crystal  space group  method  volume per atom [Å³ per atom]
ordered InAs0.75Sb0.25  P-4m2, No. 115  PET-OMAD-S (machine-learned potential)  29.8